DFT results

- a-(GeO2)0.526(ZnO)0.421(Al2O3)0.053: r²SCAN+rVV10 (remark: a learned potential made the glass) vibrational entropy at 300 K 2.35 k_B per atom, zero-point energy (ZPE) 73.5 meV/atom
- a-Ge27As23Se31S19 (at.%): r²SCAN+rVV10 (remark: a learned potential made the glass) vibrational entropy at 300 K 4.43 k_B per atom, zero-point energy (ZPE) 31.9 meV/atom
- a-(ZrO2)0.503(SiO2)0.272(HfO2)0.178(La2O3)0.047: r²SCAN+rVV10 (remark: a learned potential made the glass) vibrational entropy at 300 K 2.20 k_B per atom, zero-point energy (ZPE) 76.2 meV/atom
- amorphous Al74Si18Ba8 oxynitride with 34% N: r²SCAN+rVV10 (remark: a learned potential made the glass) vibrational entropy at 300 K 1.68 k_B per atom, zero-point energy (ZPE) 92.2 meV/atom
- amorphous Cu58.6Zr41.4 alloy (at.%): DFT (r2SCAN) (remark: a learned potential made the glass) vibrational entropy at 300 K 4.37 k_B per atom, zero-point energy (ZPE) 27.6 meV/atom
- a-C43H32B25 (ρ = 2.374 g/cm³): r²SCAN+rVV10 (remark: a learned potential made the glass; the glass is under strong stress) vibrational entropy at 300 K 0.563 k_B per atom, zero-point energy (ZPE) 203 meV/atom
- amorphous Si66Al34 oxide: r²SCAN+rVV10 (remark: a learned potential made the glass) vibrational entropy at 300 K 1.72 k_B per atom, zero-point energy (ZPE) 100 meV/atom
- a-Ge22Sb43Te35 (at.%): r²SCAN+rVV10 (remark: a learned potential made the glass) vibrational entropy at 300 K 5.65 k_B per atom, zero-point energy (ZPE) 19.7 meV/atom
- a-(Nb2O5)0.212(TiO2)0.424(ZrO2)0.364: r²SCAN+rVV10 (remark: a learned potential made the glass) vibrational entropy at 300 K 2.23 k_B per atom, zero-point energy (ZPE) 71.8 meV/atom
- a-(SiO2)0.612(Al2O3)0.093(GeO2)0.175(ZrO2)0.12: r²SCAN+rVV10 (remark: a learned potential made the glass) vibrational entropy at 300 K 1.86 k_B per atom, zero-point energy (ZPE) 94.1 meV/atom
- a-Si40N35H25 (ρ = 2.355 g/cm³): r²SCAN+rVV10 (remark: a learned potential made the glass) vibrational entropy at 300 K 1.23 k_B per atom, zero-point energy (ZPE) 133 meV/atom
- a-Si0.68B0.17Al0.09Ba0.06O1.294N0.344: r²SCAN+rVV10 (remark: a learned potential made the glass) vibrational entropy at 300 K 1.67 k_B per atom, zero-point energy (ZPE) 106 meV/atom
- amorphous Sn72In28 oxide: r²SCAN+rVV10 (remark: a learned potential made the glass) vibrational entropy at 300 K 2.44 k_B per atom, zero-point energy (ZPE) 66.8 meV/atom
- amorphous Co61W5B34 alloy (at.%): DFT (r2SCAN) (remark: a learned potential made the glass) vibrational entropy at 300 K 2.67 k_B per atom, zero-point energy (ZPE) 57.9 meV/atom
- a-(SiO2)0.438(TiO2)0.379(Nb2O5)0.183: r²SCAN+rVV10 (remark: a learned potential made the glass) vibrational entropy at 300 K 2.06 k_B per atom, zero-point energy (ZPE) 84.3 meV/atom
- a-Ge29Sb38Se33 (at.%): r²SCAN+rVV10 (remark: a learned potential made the glass) vibrational entropy at 300 K 5.14 k_B per atom, zero-point energy (ZPE) 23.9 meV/atom